DFT results

[r²SCAN+rVV10 and r²SCAN] tetragonal AgCd2GaSe4 (I-42m, tetragonal): wavenumber ν̃ of the most intense IR line = 185 1/cm, integrated intensity of the strongest infrared absorption band = 394 km/mol, ΣI_IR = 1288 km/mol, ω_LO,max = 258 1/cm
[r²SCAN] Sr6YRh(BO3)6 (R-3): wavenumber ν̃ of the most intense IR line = 1188 1/cm, integrated intensity of the strongest infrared absorption band = 8589 km/mol, ΣI_IR = 24479 km/mol, ω_LO,max = 1349 1/cm